Computed values

CoPd2 in Pnma by r2SCAN meta-GGA => total magnetic moment 2.8 μB/formula unit
ScZrIn2 in P4/mmm by r2SCAN meta-GGA => magnetic moment 0.54 μB per formula unit
VFe3 in I4/mmm by AM05+SOC (remark: doubtful; another spin order may be lower) => net magnetic moment 5.59 μB per formula unit
V6Si5 in Ibam by DFT (PBEsol) => net moment m per formula unit 0.00 Bohr magnetons